{"compound": "Dy3InC", "space_group": "Pm-3m", "system": "electrons in the conduction band", "method": "HSE", "S (900 K, doping 1e+18 cm⁻³) [uV/K]": -17, "S (900 K, doping 1e+19 cm⁻³) [uV/K]": -19, "S (900 K, doping 1e+20 cm⁻³) [uV/K]": -38, "S (900 K, doping 1e+21 cm⁻³) [uV/K]": -76}
{"compound": "D022 TaAl3", "system": "arsenic replacing aluminum (site 2 of 2), 1 in 27", "method": "vdW-DF2", "average DOS within approximately ±0.4 eV of the Fermi level [states/eV per atom]": 0.266}